DFT results

With r2SCAN, we obtain for Hf5Si3 on a Ge (001) substrate an interfacial energy σ of 0.60 J/m^2.